formula & symmetry & case & method & result & experimental value \\
\hline
manganese dioxide (MnO2) & No. 61 & - & DFT-r2SCAN & crystal density 5.04 g/cm³; formation energy with respect to competing phases 41 meV atom⁻¹; E_coh 4.94 eV atom⁻¹ & MnO2 (phase not stated): cohesive energy = 1299.1 kJ/mol, or 4.4881 eV per atom (298 K); MnO2 (pyrolusite, P42/mnm): density = 5 g/cm³ \\
MgSiN2 & R-3m & - & the RPA on two polymorphs (on PBEsol's orbitals) & RPA total-energy difference with respect to the other phase (positive if this one is higher) 263 meV atom⁻¹ & - \\
beryllium (Be) & No. 194 & -1.5% (10-10) biaxial strain & DFT-PBE & calculated VBM–CBM gap 0.00 eV & unstrained Be (P63/mmc): band gap = 0 eV (a metal, no gap) \\
zinc-doped GaSe with a dopant concentration of 10^18.1 cm⁻³, grown at 900 °C and anion share 1 & - & - & VASP (PBEsol with hybrid band edges) & base-10 logarithm of the hole concentration per cm³ 15.70; log10 of the compensating charge density in cm⁻³ 17.48; μ − μ_sat 0.00613 eV & - \\
monoclinic InGaO3 & C2/m & (100) surface, 12.9 Å film & HSE06@PBE & surface ionisation energy 7.97 eV & - \\
BaAg2Ge2 & I4/mmm & - & DFT-r2SCAN & a* minus b* in the CIE L*a*b* colour space -1 & - \\
GeSi2O6 & No. 14 & - & DFT-r2SCAN & crystal density 3.19 g/cm³; formation energy with respect to competing phases 27 meV atom⁻¹; E_coh 5.96 eV atom⁻¹ & - \\
Ag2Ga3Cl13 & No. 8 & - & r2SCAN+rVV10 & net spin moment 0.00 μB per atom & - \\
PbHg2I3Cl3 & No. 146 & - & r2SCAN+rVV10 & calculated VBM–CBM gap 0.99 eV & - \\
antimony pentafluoride (SbF5) & No. 87 & - & r2SCAN, with polar phonons by Feynman's polaron & phonon-renormalised electron mass (Fröhlich polaron) 2.491 m_e & - \\
BaMg2Sb2 & No. 164 & - & DFT-PBEsol & G_Hill 25.80 GPa; aggregate Young's modulus Y (VRH) 63.58 GPa; elastic stiffness constant C11 75.07 GPa; elastic stiffness constant C12 23.36 GPa; elastic stiffness constant C13 22.93 GPa & - \\
Tl2AgSbTe4 & I-42m & - & DFT-HSE06 & calculated VBM–CBM gap 0.25 eV & - \\
RbRh2Te2 & I4/mmm & - & r2SCAN+rVV10 & calculated VBM–CBM gap 0.00 eV & - \\
hexagonal tungsten carbide & - & - & DFT-PBEsol & resistivity ρ at 300 K 11.2 μΩ-cm & resistivity = 19.2 μΩ cm (WC type) \\
double perovskite cesium sodium scandium chloride & No. 225 & - & r2SCAN+rVV10 & volume per atom 28.2 Å³ per atom & - \\
MgCo2B2 & No. 139 & - & r2SCAN, harmonic & lowest zone-center optical phonon frequency from r2SCAN (imaginary modes shown as negative) 241 1/cm; highest q = 0 phonon frequency from the analytic part of the r2SCAN dynamical matrix 579 1/cm; DFT (r2SCAN) frequency of the lowest-lying period-doubling lattice mode (imaginary taken as negative) 125 1/cm; softest unstable phonon frequency calculated with the r2SCAN functional (negative, or 0 if there is none) 0 1/cm; phonon cutoff frequency from r2SCAN 621 1/cm; mean phonon wavenumber at the r²SCAN level 371 1/cm & - \\
rock salt magnesium sulfide & - & (001) biaxial strain, ε∥ = +2%, ε⊥ = 0 & DFT-PBEsol & electron effective mass m* 0.35 m_e & - \\
LaLuAs & No. 139 & - & r2SCAN+rVV10 & heat of formation -1.11 eV atom⁻¹ & - \\
cyanogen chloride (CNCl) & No. 59 & - & r2SCAN+D4 & crystal density 1.72 g/cm³; formation energy with respect to competing phases 455 meV atom⁻¹ & - \\
CsTaSe5 & No. 4 & - & r2SCAN+rVV10 & crystal density 5.28 g/cm³; E_coh 3.98 eV atom⁻¹ & - \\
antiperovskite Ca3BiN & - & - & DFT-r2SCAN & shear modulus 52 GPa; modulus of elasticity 120 GPa & - \\
antifluorite lithium selenide & - & +1% (111) biaxial strain & DFT-PBEsol & unit cell dimension a 5.978 Å; crystal density 2.888 g/cm³; average distance from each atom to its closest neighbor 2.571 Å; minimum distance from Li to its nearest neighbors 2.571 Å; distance from Li to its farthest first-shell neighbor 2.594 Å; relative change in the (111) interplanar spacing -0.449 % & unstrained Li2Se (cF12, Fm-3m): a = 6.01 Å; unstrained Li2Se (fluorite, Fm-3m): density = 2.83 g/cm³ (X-ray) \\
D022 tantalum trialuminide & - & - & DFT-r2SCAN & net transport spin polarization along the majority-spin direction 0.0 %; min. plasma freq. over all directions 1.86 eV; ωp (maximum over directions) 1.92 eV; ρλ product 58.5 10⁻¹⁶ Ω m²; resistivity–mean free path product along the most favorable axis 50.8 10⁻¹⁶ Ω m²; ρλ figure of merit along the least favorable axis 63.3 10⁻¹⁶ Ω m² & - \\
Mg2ZnO3 & No. 139 & +0.75% (001) biaxial strain & PBE+D3(BJ) & electron effective mass m* 0.29 m_e & - \\